Computed values

| Compound | Space group | Functional | Remark | Result |
|---|---|---|---|---|
| C2Cl3O2Pt2 | Cm, monoclinic | r2SCAN+D4 | - | cell volume (36 atoms) 711.0 Å³ |
| Al2Ge2Ra3 | Immm, orthorhombic | r2SCAN | - | unit cell volume (Z = 2) 481.3 Å³ |
| half-Heusler LiCdP | F-43m | AM05 | - | unit-cell volume 220.6 Å³; number of atoms in the cell 12; volume per atom 18.38 Å³ |
| AuHfIn | F-43m, cubic | PBEsol | - | unit cell volume 259.8 Å³; number of formula units Z 4; volume per atom 21.65 Å³ |
| LuZnPO | R-3m | r2SCAN | - | volume of the conventional unit cell (hexagonal axes) 379.4 Å³; number of atoms in the cell 24 |
| Ra2AcSbO6 | R-3 | r2SCAN | - | cell volume (hexagonal axes, 30 atoms) 519.9 Å³ |
| Cs3H4K | Cmmm, orthorhombic | LDA | - | volume of the unit cell 434.7 Å³; number of formula units Z 2 |
| IrMoSr | P4/nmm, tetragonal | HSE06 | - | cell volume 144.6 Å³; number of atoms in the cell 6 |
| CSi7 | Amm2, orthorhombic | PET-OMat-S (machine-learned potential) | - | conventional cell volume (Z = 2) 281.4 Å³ |
| hcp Na | - | PBEsol | doubtful | cell volume V (2 atoms) 71.02 Å³ |
| InAlO3 | R3m | r2SCAN | - | unit cell volume (hexagonal axes) 163.0 Å³; number of formula units Z 3; volume per atom 10.87 Å³ |
| SSeZn2 | Cm, monoclinic | SevenNet-0 (machine-learned potential) | - | cell volume V (16 atoms) 350.6 Å³; volume per atom 21.91 Å³ |
| Ag3Cs2FeO4 | Ibam, orthorhombic | PBE+U | - | cell volume 817.6 Å³; number of atoms in the cell 40 |
| Mg4TiPd5 | Cmmm | r2SCAN | - | volume of the unit cell (20 atoms) 314.8 Å³; volume per atom 15.74 Å³ |
| As2BaSrZn | P3m1, trigonal | PET-MAD-S 1.6 (machine-learned potential) | - | unit cell volume 146.9 Å³; number of formula units Z 1 |
| K3ScCl6 | P21/c | r2SCAN+rVV10 | - | cell volume V 567.8 Å³; number of formula units Z 2; volume per atom 28.39 Å³ |
| AlNiRuSc | F-43m, cubic | HSE06 | - | unit cell volume 225.0 Å³; number of atoms in the cell 16; volume per atom 14.06 Å³ |
| Ca4Po3Te | Pm-3m | HSE06 | - | unit cell volume (Z = 1) 274.8 Å³ |
| Cs2O4Ru | Pnma, orthorhombic | r2SCAN | - | unit cell volume 635.0 Å³; number of atoms in the cell 28; volume per atom 22.68 Å³ |
| Pd5Pb3 | Pmmn | r2SCAN | - | unit cell volume 607.4 Å³; number of formula units Z 4; volume per atom 18.98 Å³ |
| AlCoFe | I4mm, tetragonal | r2SCAN | doubtful | conventional cell volume 72.12 Å³; number of atoms in the cell 6 |
| SnZnO2 | P4/nmm | rev-vdW-DF2 | - | unit-cell volume (Z = 2) 120.9 Å³; volume per atom 15.11 Å³ |
| Fr2AgTaSe4 | C2 | r2SCAN+rVV10 | - | cell volume V 569.9 Å³; number of formula units Z 2 |
| Be5Zr | P6/mmm, hexagonal | MS2 | - | volume of the conventional unit cell 61.57 Å³; number of atoms in the cell 6; volume per atom 10.26 Å³ |
| Al3CoCu2Sc2Zr | Amm2, orthorhombic | SG4 | - | unit cell volume 289.4 Å³; number of formula units Z 2 |
| Zr2Zn3Ge | Pmm2 | HSE12s | - | conventional cell volume (Z = 1) 103.3 Å³ |
| CoPtSi2 | Pmc21, orthorhombic | LDA | - | unit cell volume 102.8 Å³; number of formula units Z 2; volume per atom 12.85 Å³ |
| ThZn4 | I4/mmm | r2SCAN+SOC | - | volume of the conventional unit cell 184.5 Å³; number of formula units Z 2; volume per atom 18.45 Å³ |
| C2GeSi | P-4m2, tetragonal | PBE | - | volume of the unit cell 45.26 Å³; number of atoms in the cell 4 |
| InIrRhTi | F-43m, cubic | r2SCAN+rVV10 | - | unit cell volume 250.0 Å³; number of atoms in the cell 16 |
| IrLaPdY | F-43m, cubic | r2SCAN | - | unit cell volume 354.8 Å³; number of atoms in the cell 16 |
| Ni2Sb2Sm | P4/nmm, tetragonal | PBE | - | cell volume 197.9 Å³; number of formula units Z 2; volume per atom 19.79 Å³ |